First-principles data

compound	symmetry	functional	result
GaAl3P3Sb	Cm	PBEsol	unit-cell volume (16 atoms) 357.9 Å³
thallium bismuth telluride	R-3m, no. 166	PBEsol	unit-cell volume (hexagonal axes) 405.2 Å³; number of formula units Z 3
Nb2Zr2C3	C2/m, no. 12	PBEsol	unit-cell volume 188.5 Å³; number of formula units Z 2
VBaTe3	Cmc21, no. 36	r2SCAN+rVV10	unit-cell volume (Z = 4) 617.4 Å³